First-principles data

Ni2GeO4 (space group Fd-3m); the spin-polarised Bethe-Salpeter equation (on G0W0's levels from HSE06); energy of the lowest d-d exciton by the Bethe-Salpeter equation 0.94 eV